PrCuS₂ (space group P2₁/c) by DFT (r2SCAN) (remark: 4f moments left out) → net moment 0.00 μB per atom
Rh₃Co₄ (space group R3m) by vdW-DF-C09 → net moment 1.02 μB per atom
NiGaRhO4 (space group P4122) by r2SCAN+U → net moment 0.00 μB per atom
1T-GeS₂ by r2SCAN+rVV10 → net moment 0.00 μB per atom
VMn₄Co₁₀Si₅ (space group R3̄m) by DFT (r2SCAN) → net moment 1.15 μB per atom
Ba₂LaTaO₆ (space group P2₁/c) by DFT (r2SCAN) → net moment 0.00 μB per atom
TaIrSi (space group F4̄3m) by hybrid DFT (HSE06) → net moment 0.00 μB per atom
KGdCuS₃ (space group Cmcm) by DFT (r2SCAN) → net moment 0.00 μB per atom
EuO(NO₃) (space group Aem2) by r2SCAN+rVV10 → net moment 1.00 μB per atom
Na₃Mg₂NpSe₆ (space group C2/m) by DFT (r2SCAN) → net moment 0.00 μB per atom
Sc₂FeRu (space group P4/mmm) by DFT (r2SCAN) → net moment 0.39 μB per atom
Mn₂FeAl₃ (space group P4/mmm), under +6.75% shear between [001] and [110] by v2-sregTM → net moment 0.71 μB per atom
Ba₂Ir₃O₁₀ (space group C2/m) by DFT (r2SCAN) → net moment 0.00 μB per atom
Ca₄N₂S (space group Cmcm) by r2SCAN+rVV10 → net moment 0.00 μB per atom
NbMnB₂ (space group Pnma) by DFT (r2SCAN) → net moment 0.00 μB per atom
LiSbTe₂ (space group R3̄m) by r2SCAN+rVV10 → net moment 0.00 μB per atom
Ti₃Te₄ (space group R3̄m) by rVV10 → net moment 0.48 μB per atom
marcasite-type CoN₂ by DFT (PBEsol) → net moment 0.17 μB per atom
C₈H₈Cl₂CuN₄O₈ (space group C2/c) by r2SCAN+rVV10 → net moment 0.00 μB per atom
YFe₂SiC (space group Cmcm) by DFT (r2SCAN) → net moment 0.00 μB per atom
M-EuTaO₄ by DFT (r2SCAN) → net moment 1.00 μB per atom
Heusler MnCo₂Sb by TM → net moment 1.50 μB per atom
tetragonal Mn2B (space group I4/mcm) by optB86b-vdW (remark: in its own antiferromagnetic order) → net moment 0.00 μB per atom
Ba₂CuMnAl₂F₁₄ (space group C2/c) by r2SCAN+U → net moment 0.20 μB per atom